First-principles data

r2SCAN+U gives MnAgF6 in P-1 a net moment of 0.25 μB per atom. DFT-r2SCAN predicts that NiU in Fd-3m has a net moment of 0.99 μB per atom. r2SCAN+U+rVV10 gives MnH2F4 in Fdd2 a net moment of 0.00 μB per atom. r2SCAN+D3 gives SbClF2 in P21/m a net moment of 0.00 μB per atom. r2SCAN+rVV10 gives Hg2MoO4·H2O in C2/c a net moment of 0.00 μB per atom. DFT-r2SCAN gives ZnCuAsSe4 in I-4 a net moment of 0.00 μB per atom. DFT-r2SCAN gives Sr2TaTcO6 in Fm-3m a net moment of 0.20 μB per atom. DFT-r2SCAN gives SnIn2MgSb4 in I-4 a net moment of 0.00 μB per atom. DFT-PBE gives NaB2F7 in C2 a net moment of 0.00 μB per atom. r2SCAN+U gives MoAgF8 in P31c a net moment of 0.00 μB per atom. r2SCAN+rVV10 predicts that MnLi2Se2 in Pmma has a net moment of 0.00 μB per atom. DFT-PBE gives Ca2BN5 in R-3m a net moment of 0.00 μB per atom.